Simulation summary

DFT-r2SCAN gives Hf3Zn3C (space group Fd-3m) a permittivity at 633 nm (ε1) of -0.35 and a permittivity at 633 nm (ε2) of 20.
PET-OMat-S (machine-learned potential) gives palladium silver selenide (Pd5AgSe) (space group P4/mmm) an energy of formation of -0.13 eV/atom.
DFT-r2SCAN gives Al2SeO6 (space group Pnnm) (temperature: 300) a lattice thermal conductivity along c at 300 K by the Boltzmann equation in r2SCAN of 28.29 W/(m K).
r2SCAN+rVV10 gives F3O3Sb2 (space group Amm2) a net moment of 0.00 μB/atom.
DFT-PBEsol gives Na2InAlS4 (space group I-4) an elastic Debye temperature of 230.2 K.
DFT-r2SCAN predicts that a dilute In solute in rutile-type ruthenium dioxide (remark: it replaces Ru) has a heat of solution at saturation of 1.01 eV and a change of volume of 7.2 Å³ per solute atom.
DFT-r2SCAN predicts that HfZr3Co4 intermetallic (space group Pmmm) has a log moment slope with log volume of 1.66 and a hydrostatic bulk modulus of 137 GPa.
DFT-HSE06 predicts that strontium thiocyanate (space group C2/c) has a calculated band gap of 5.01 eV.
r2SCAN+rVV10 with HSE06 band edges gives a Pt(001)/HfGeO4(001) stack an electron barrier of 2.42 eV.
DFT-r2SCAN gives a sheet of HfSn2S6 (space group C2/m) (1 layer) a surface ionization energy of 6.95 eV.
DFT-r2SCAN predicts that CaY2Au2 intermetallic (space group P4/mbm) has a mean Bader charge (Ca) of 1.20 e, a mean Bader charge (Y) of 1.60 e and a mean Bader charge (Au) of -2.20 e.
PBEsol+DMFT predicts that tungsten molybdenum carbide (W2Mo3C5) (space group P-6m2) has a largest lasting moment of a d shell in the paramagnet of 0.072 μB, a largest instantaneous moment of a d shell of 1.704 μB and a mass enhancement of the quasiparticles of 1.037.
DFT-r2SCAN predicts that In2O16P4Sr3 (space group P2_1/c) has a mean Bader basin volume (Sr) of 18.0 Å³, a mean Bader basin volume (In) of 11.5 Å³, a mean Bader basin volume (P) of 2.8 Å³ and a mean Bader basin volume (O) of 15.6 Å³.
DFT-PBEsol gives Sc3CoAg2 intermetallic (space group P4/mmm) (+2.25% isotropic strain within the (001) plane) a strain normal to the (001) plane of -2.840 %.
r2SCAN + SOC gives holes in C6H8O4Zn (space group P-1) (remark: The holes are so heavy that they may hop rather than move in bands, which the calculation assumes) a Seebeck coefficient at 300 K (doping 1e+18 per cm³) of 670 μV/K, a Seebeck coefficient at 300 K (doping 1e+19 per cm³) of 472 μV/K, a Seebeck coefficient at 300 K (doping 1e+20 per cm³) of 276 μV/K and a Seebeck coefficient at 300 K (doping 1e+21 per cm³) of 100 μV/K.
DFT-r2SCAN gives In8GaSn5 intermetallic (space group I-4) a resistivity times mean free path along worst axis of 16.3 ×10⁻¹⁶ Ω m².